- SrMnCl4 (P2/c, #13): r2SCAN+U largest atomic magnetic moment 4.46 Bohr magnetons, μ_0M 0.00 T, FM stabilisation energy against the most favourable competing order -2 meV per magnetic atom
- (C4H5O2N3)(NH3) (P1, #1): HSE06+D3 enthalpy of formation -0.42 eV per atom
- stannite Cu2HgGeTe4 (I-42m, #121): r2SCAN+rVV10 calculated density 6.71 g/cm3, ΔE vs. competing phases 1 meV atom⁻¹, cohesive energy (E_coh) 3.01 eV per atom; vs experimental value: density = 6.743 g/cm³ (tetragonal, calculated from X-ray cell)
- Rh4Al3Zn (Im-3m, #229): PBEsol calculated density 8.835 g/cm3, average nearest-neighbor distance ⟨d_NN⟩ 2.573 Å, unit-cell parameter a 5.941 Å, mean interatomic distance between zinc and its 8 nearest neighbouring atoms 2.573 Å, mean interatomic distance between aluminum and its 8 nearest neighbouring atoms 2.573 Å
- SrCd2As2 (P-3m1, #164), temperature: 300, grain: 50: Boltzmann equation in r2SCAN average lattice thermal conductivity at 300 K from the Boltzmann transport equation with r2SCAN 2.89 W/m·K, worst-direction phonon thermal conductivity k_ph at 300 K (Boltzmann transport, r2SCAN) 2.38 W/m·K, κ_L anisotropy (max/min) at 300 K from the r²SCAN phonon BTE 1.32, r2SCAN BTE mode-averaged phonon linewidth normalized by frequency at 300 K 3.1 %, relative coherence contribution to the lattice thermal conductivity at 300 K (BTE, r2SCAN) 3 %, r2SCAN κ_ph at 300 K for a crystallite size of 50 nm 1.5 W/m·K
- CoAg(11-20) surface (R-3m, #166), 6.7 Å thick layer: PBE near-Fermi-level density of states (DOS, window half-width ≈ 0.2 eV) 1.035 states/eV per atom, spin polarization ratio near the Fermi energy -70.37 %, maximum site-projected spin moment 1.909 Bohr magnetons
- LiBiSe2 (Fdd2, #43): HSE06 computed E_gap 0.91 eV
- YAlSi (Cmcm, #63): r2SCAN current spin polarisation (positive for majority spin) 0.0 %